DFT results

We ran DFT-r2SCAN on Sc7Ga3N2 [Cmmm, #65] and found that its interband ε2 (3 eV) is 15 and its interband ε2 (5 eV) is 9.9.

We ran DFT-r2SCAN on Ti5Pd4Cu [Pmmm, #47] and found that its bulk modulus is 157 GPa.

When Zn2Mo3O8 [P63mc] (at 300 K) is calculated with r²SCAN+U, the median free path (heat carriers) is 74 nm, the median speed (heat carriers) is 3.6 km/s and the median lifetime (heat carriers) is 16 ps.

We ran RPBE on a (100)-oriented Ba4Sb2Te surface [I-42d, #122] and found that its adsorption energy of N by RPBE is 1.36 eV.

When Nb2WTe6 [C2/m, #12] is calculated with rev-vdW-DF2, the energy of formation is -0.29 eV per atom.

When CuAs2O6 [C2/m, #12] (for T = 300 K) is calculated with DFT-r2SCAN, the frequency below which heat is carried (50%) is 88 cm-1 and the frequency below which heat is carried (90%) is 281 cm-1.

When PS2F [Pnna] is calculated with r²SCAN+rVV10, the mean on site force constant (P) is 430 N/m, the mean on site force constant (S) is 185 N/m and the mean on site force constant (F) is 189 N/m.

When ThMn4Al8 [I4/mmm, #139] is calculated with DFT-r2SCAN, the log moment slope with log volume is 1.40 and the hydrostatic bulk modulus is 93.1 GPa.

When SrBiO2I [Cmcm, #63] is calculated with DFT-HSE06, the electronic permittivity is 4.34, the refractive index is 2.08, the birefringence is 0.140, the reflectance below the gap is 0.124 and the electronic polarisability is 14.7 Å³ per formula unit.

When Rb2NaTmCl6 [Fm-3m, #225] is calculated with r²SCAN+rVV10, the distance to the next valence band is 0.00 eV.

When Ti2SnS [R3m] is calculated with DFT-r2SCAN, the states at Fermi level with spin-orbit coupling is 0.58 per eV per atom.

We ran DFT-r2SCAN on Pt4Au [R-3m, #166] and found that its resistivity times mean free path along worst axis is 9.12 ×10⁻¹⁶ Ω m².

We ran DFT-r2SCAN on Cd3ZnS4 [P-43m, #215] and found that its gap slope with pressure is 42.5 meV/GPa, its theoretical gap slope with log volume is -2.74 eV, its theoretical least direct gap slope with log volume is -2.74 eV and its hydrostatic bulk modulus is 64.5 GPa.

We ran DFT-PBEsol on CaCu2 [Imma] and found that its lowest optical phonon at the zone centre (negative if imaginary) is 100.9 cm⁻¹.

When Cl on Se's site in GeAsSe [Pnna] (in the growth that favours it most) is calculated with r²SCAN+rVV10 with HSE06 band edges, the formation energy with Fermi level in mid gap is 1.00 eV.

We ran r²SCAN+U on nickel stannate [R3c, #161] (for T = 600 K) and found that its lattice thermal conductivity is 8.7 W/(m K), its isotopically pure lattice thermal conductivity is 8.8 W/(m K), its lattice thermal conductivity in 100 nm grains is 5.4 W/(m K), its lattice thermal diffusivity is 2.5 mm²/s, its isochoric heat capacity is 3.49 MJ/(m³ K) and its heat capacity weighted anharmonic linewidth percent of frequency is 2.7.

When BCBF [Cm, #8] is calculated with DFT-r2SCAN, the static permittivity is 13.1.

We ran DFT-r2SCAN on a (31-1)-oriented Sr17Cu18ZnP18 surface [C2, #5] (remark: perhaps lowered by a distortion) and found that its surface energy is 0.94 J/m².

When BaPdAu [P-6m2, #187] is calculated with DFT-r2SCAN, the mean Bader charge (Ba) is 1.35 e, the mean Bader charge (Pd) is -0.59 e and the mean Bader charge (Au) is -0.77 e.

When Sc4GeAsS2 [P2/m] is calculated with DFT-r2SCAN, the shear modulus is 62.9 GPa, the Young's modulus is 153 GPa, the Poisson ratio is 0.22, the density is 4.20 g/cm³, the hydrostatic bulk modulus is 91.4 GPa and the universal anisotropy index is 0.29.

We ran r²SCAN+U on MnGeF4 [C2/c] and found that its mean electron mass is 1.60 electron masses.

When K2LiScBr6 [P4/mcc] is calculated with DFT-PBEsol, the hole mass (harmonic mean over directions) is 3.216 m_e, the median energy of the optical transitions is 7.310 eV and the energy relative to the I4/m order is 30.03 meV/atom.

When Mg4InSn4 [I4/m, #87] is calculated with DFT-r2SCAN, the density is 5.24 g/cm³.

When Sn2Se3S [Pm, #6] is calculated with r²SCAN+rVV10 and r²SCAN, the largest longitudinal e is 0.08 C/m², the largest longitudinal d is 1.7 pC/N, the largest shear d is 3.1 pC/N, the size of hydrostatic d is 0.8 pC/N, the largest longitudinal g is 16.4 mV m/N and the largest thickness coupling k2 is 0.0 %.